DFT results

[r2SCAN+rVV10] Mn2Se3S (Pm), at 300 K: cubic force at classical thermal amplitudes (% of harmonic) = 19, 4ph percentage of the scattering rate of heat-carrying modes = 5, wave-like tunneling share of κ_L in percent = 0.00
[r²SCAN] K3VO10S2 (No. 4) (remark: signs depend on the cell's orientation): piezoelectric matrix element e34 (stress-charge form) = -0.01 C/m2, piezoelectric matrix element e36 (stress-charge form) = -0.11 C/m2
[HSE] CuAl2AsS2 (I-4m2): lowest optical phonon frequency at Γ (imaginary shown as negative) = 80.38 cm⁻¹
[r2SCAN+rVV10] Fr5KBr6 (C2/m): average volume per atom = 47.2 Å³ per atom
[HSE] Ho3ScO6 (R-3) (remark: 4f moments left out): net spin moment = 0.00 μ_B/atom
[r²SCAN] Zn2Cd3MgSe6 (No. 156), +0.8% biaxial strain parallel to (11-20): lowest optical phonon frequency at Γ (imaginary shown as negative) = 23.37 cm⁻¹
[r2SCAN+U] PuO(CO3) (P63/mmc): mean Bader charge on plutonium atoms = 2.54 e, mean Bader charge on carbon atoms = 2.36 e, mean Bader charge on oxygen atoms = -1.23 e
[r²SCAN] NiMnLa2Ge4 (No. 38): bulk elastic modulus = 85 GPa
[r2SCAN+DMFT at 600 K with a fixed double counting] CrW7 (No. 229), double counting: fixed, bands: r2scan, kelvin: 600: proportion of states on the magnetic ions at the poorer edge of the DMFT band gap, defined as 0 if the gap is absent or set by a broad band = 0.00 %
[r2SCAN+rVV10] AgSe2O5 (No. 15): effective mass of electrons = 3.00 mₑ
[PET-OMAD-S (machine-learned potential)] In7P6Sb (No. 8): VRH shear modulus G = 28.37 GPa, aggregate Young's modulus Y (VRH) = 73.57 GPa, ν (Hill average) = 0.296, hardness (Vickers, empirical estimate) = 4.284 GPa, speed of sound (longitudinal, polycrystalline) = 4.443 km/s, v_t (polycrystal) = 2.389 km/s
[r2SCAN+rVV10] rock salt BaS (No. 225), at a temperature of 600 K: cubic force at classical thermal amplitudes (% of harmonic) = 26, 4ph percentage of the scattering rate of heat-carrying modes = 19, wave-like tunneling share of κ_L in percent = 2
[r²SCAN] scheelite VScO4: net spin moment = 0.00 μ_B/atom
[r2SCAN+U] CrGeNbO6 (No. 102): paramagnetic Curie temperature θ_p = -26 K
[HSE] amorphous Si0.3636N0.1818O0.4545, Te replacing Si (Te(Si)), arithmetic mean over sites (remark: this method missed its lab check in oxides; a learned potential made the glass; HSE06 spreads holes too much in silica; only 1 of 6 sites gave a value): vertical trap level above the valence band edge for q = +1 → +2 = -1.54 eV, vertical trap depth below the conduction band edge for q = +1 → +2 = 6.86 eV
[r2SCAN with HSE06 band edges] Sr6TiO8 (Fm-3m), Ti on Sr's site (remark: further charges may be stable): E(+2/+1) - E_VBM = 3.77 eV, E(+1/0) - E_VBM = 4.20 eV
[r²SCAN] MoTa7 (No. 65): rigidity modulus = 63.8 GPa, Young's modulus E = 174 GPa, Poisson's coefficient ν = 0.36, crystal density = 16 g/cc, incompressibility K = 210 GPa, universal anisotropy index A^U = 0.01
[r²SCAN] IrTi5 (No. 65): computed band gap including spin-orbit coupling = 0.00 eV
[SCAN] changchengite (BiIrS): formation energy per atom = -0.30 eV per atom
[r2SCAN+rVV10] KLaTe2 (R-3m): u_rms,∥c(K, 298 K) = 0.134 Å, rms thermal displacement of K atoms normal to the c axis at 298 K = 0.149 Å, u_rms,∥c(La, 298 K) = 0.123 Å, rms thermal displacement of La atoms normal to the c axis at 298 K = 0.101 Å, u_rms,∥c(Te, 298 K) = 0.117 Å, rms thermal displacement of Te atoms normal to the c axis at 298 K = 0.113 Å
[r2SCAN with HSE06 band edges] AlCd2AgS4 (No. 121), Al vacancy (V(Al)), at the defect's most favorable μ limit (remark: further charges may be stable): ΔH_f (E_F = E_VBM + E_g/2) = 2.56 eV
[r²SCAN] LaTaSn (P4/nmm): R(450 nm) = 47 %, R(550 nm) = 50 %, R(633 nm) = 51 %, R(650 nm) = 51 %
[PET-OMAD-S+D3(BJ) (machine-learned potential)] Kr (No. 229): total energy relative to the hexagonal close-packed (A3) phase = 24.20 meV/atom
[r²SCAN] FeSc6 (No. 62): average volume per atom = 22.8 Å³ per atom